[r2SCAN meta-GGA] PbBaS3 [No. 62]: V/N = 26 Å³/atom